With r2SCAN, we obtain for CaScZn4 (Pmmm) a Ca 3d PDOS at E_F (states/eV/Ca atom) of 0.57, a Sc 3d PDOS at E_F (states/eV/Sc atom) of 1.01 and a Zn 3d PDOS at E_F (states/eV/Zn atom) of 0.007.

Calculations on Cu2KCl4 (Fddd) with r2SCAN+U+rVV10 yield a Cu 3d PDOS at E_F (states/eV/Cu atom) of 1.50 and a Cl 3p PDOS at E_F (states/eV/Cl atom) of 0.53.

With r2SCAN, we obtain for Y3SiSe2 (Immm) an Y 4d PDOS at E_F (states/eV/Y atom) of 0.45, a Si 3p PDOS at E_F (states/eV/Si atom) of 0.11 and a Se 4p PDOS at E_F (states/eV/Se atom) of 0.057.

With r2SCAN, we obtain for Co5PdSe8 (F-43m) a Co 3d PDOS at E_F (states/eV/Co atom) of 0.43, a Pd 4d PDOS at E_F (states/eV/Pd atom) of 0.62 and a Se 4p PDOS at E_F (states/eV/Se atom) of 0.30.

With r2SCAN, we obtain for HP-SnPdLa a La 5d PDOS at E_F (states/eV/La atom) of 0.31, a La 4f PDOS at E_F (states/eV/La atom) of 0.031, a Pd 4d PDOS at E_F (states/eV/Pd atom) of 0.092, a Sn 5s PDOS at E_F (states/eV/Sn atom) of 0.027 and a Sn 5p PDOS at E_F (states/eV/Sn atom) of 0.16.

Calculations on CoGdGe (Pnma) with r2SCAN yield a Gd 5d PDOS at E_F (states/eV/Gd atom) of 0.33, a Gd 4f PDOS at E_F (states/eV/Gd atom) of 0.023, a Co 3d PDOS at E_F (states/eV/Co atom) of 0.74, a Ge 4s PDOS at E_F (states/eV/Ge atom) of 0.018 and a Ge 4p PDOS at E_F (states/eV/Ge atom) of 0.23.

Calculations on Mn9Ca2O13 (P-1) with r2SCAN+U yield a Ca 3d PDOS at E_F (states/eV/Ca atom) of 0.019, a Mn 3d PDOS at E_F (states/eV/Mn atom) of 0.15 and an O 2p PDOS at E_F (states/eV/O atom) of 0.091.

With r2SCAN, we obtain for InPtNiHf (F-43m) a Hf 5d PDOS at E_F (states/eV/Hf atom) of 0.70, a Ni 3d PDOS at E_F (states/eV/Ni atom) of 0.76, a Pt 5d PDOS at E_F (states/eV/Pt atom) of 0.30, an In 5s PDOS at E_F (states/eV/In atom) of 0.031 and an In 5p PDOS at E_F (states/eV/In atom) of 0.33.

With r2SCAN+rVV10, we obtain for ScLaTe2 (R-3m) a La 5d PDOS at E_F (states/eV/La atom) of 0.91, a La 4f PDOS at E_F (states/eV/La atom) of 0.22, a Sc 3d PDOS at E_F (states/eV/Sc atom) of 1.22, a Te 5s PDOS at E_F (states/eV/Te atom) of 0.006 and a Te 5p PDOS at E_F (states/eV/Te atom) of 0.071.

With r2SCAN, we obtain for CuPd14Sc (P4/mmm) a Sc 3d PDOS at E_F (states/eV/Sc atom) of 0.10, a Pd 4d PDOS at E_F (states/eV/Pd atom) of 1.23 and a Cu 3d PDOS at E_F (states/eV/Cu atom) of 0.19.

Calculations on PdLiF6 (R-3) with r2SCAN yield a Pd 4d PDOS at E_F (states/eV/Pd atom) of 1.71 and a F 2p PDOS at E_F (states/eV/F atom) of 0.53.

With r2SCAN, we obtain for SnZn5Y6 (Cmmm) an Y 4d PDOS at E_F (states/eV/Y atom) of 1.31, a Zn 3d PDOS at E_F (states/eV/Zn atom) of 0.022, a Sn 5s PDOS at E_F (states/eV/Sn atom) of 0.022 and a Sn 5p PDOS at E_F (states/eV/Sn atom) of 0.17.

Calculations on Sn6Pd4Ca (I-42m) with r2SCAN yield a Ca 3d PDOS at E_F (states/eV/Ca atom) of 0.34, a Pd 4d PDOS at E_F (states/eV/Pd atom) of 0.32, a Sn 5s PDOS at E_F (states/eV/Sn atom) of 0.17 and a Sn 5p PDOS at E_F (states/eV/Sn atom) of 0.48.

Calculations on Au2IrSc5 (Pbam) with r2SCAN yield a Sc 3d PDOS at E_F (states/eV/Sc atom) of 0.85, an Ir 5d PDOS at E_F (states/eV/Ir atom) of 0.11 and an Au 5d PDOS at E_F (states/eV/Au atom) of 0.085.

With r2SCAN, we obtain for Al3GaSc4 (R-3m) a Sc 3d PDOS at E_F (states/eV/Sc atom) of 0.51, a Ga 4s PDOS at E_F (states/eV/Ga atom) of 0.031, a Ga 4p PDOS at E_F (states/eV/Ga atom) of 0.10 and an Al 3p PDOS at E_F (states/eV/Al atom) of 0.10.

With r2SCAN, we obtain for FeZr2Si (Amm2) a Zr 4d PDOS at E_F (states/eV/Zr atom) of 0.54, a Fe 3d PDOS at E_F (states/eV/Fe atom) of 0.66 and a Si 3p PDOS at E_F (states/eV/Si atom) of 0.24.

With r2SCAN, we obtain for Zn11AgHf (C2/m) a Hf 5d PDOS at E_F (states/eV/Hf atom) of 0.86, an Ag 4d PDOS at E_F (states/eV/Ag atom) of 0.030 and a Zn 3d PDOS at E_F (states/eV/Zn atom) of 0.006.

With r2SCAN, we obtain for Pd3Mn2Sb (P-3m1) a Mn 3d PDOS at E_F (states/eV/Mn atom) of 0.23, a Pd 4d PDOS at E_F (states/eV/Pd atom) of 0.20, a Sb 5s PDOS at E_F (states/eV/Sb atom) of 0.092 and a Sb 5p PDOS at E_F (states/eV/Sb atom) of 0.45.

With r2SCAN, we obtain for Pd3Sr2AsP2 (Immm) a Sr 4d PDOS at E_F (states/eV/Sr atom) of 0.18, a Pd 4d PDOS at E_F (states/eV/Pd atom) of 0.30, an As 4s PDOS at E_F (states/eV/As atom) of 0.017, an As 4p PDOS at E_F (states/eV/As atom) of 0.36 and a P 3p PDOS at E_F (states/eV/P atom) of 0.30.

With r2SCAN, we obtain for SnNb6Te (Pm-3) a Nb 4d PDOS at E_F (states/eV/Nb atom) of 0.39, a Sn 5s PDOS at E_F (states/eV/Sn atom) of 0.009, a Sn 5p PDOS at E_F (states/eV/Sn atom) of 0.051, a Te 5s PDOS at E_F (states/eV/Te atom) of 0.003 and a Te 5p PDOS at E_F (states/eV/Te atom) of 0.026.

Calculations on Ag2MgSc3 (P4/mmm) with r2SCAN yield a Sc 3d PDOS at E_F (states/eV/Sc atom) of 1.13 and an Ag 4d PDOS at E_F (states/eV/Ag atom) of 0.072.

Calculations on HfCr2Li3S6 (C2/m) with r2SCAN yield a Cr 3d PDOS at E_F (states/eV/Cr atom) of 1.44, a Hf 5d PDOS at E_F (states/eV/Hf atom) of 0.33 and a S 3p PDOS at E_F (states/eV/S atom) of 0.23.

Calculations on InAu4Sr (F-43m) with r2SCAN yield a Sr 4d PDOS at E_F (states/eV/Sr atom) of 0.48, an Au 5d PDOS at E_F (states/eV/Au atom) of 0.17, an In 5s PDOS at E_F (states/eV/In atom) of 0.046 and an In 5p PDOS at E_F (states/eV/In atom) of 1.40.

With r2SCAN, we obtain for ZnCuTi2 (Fm-3m) a Ti 3d PDOS at E_F (states/eV/Ti atom) of 1.20, a Cu 3d PDOS at E_F (states/eV/Cu atom) of 0.16 and a Zn 3d PDOS at E_F (states/eV/Zn atom) of 0.017.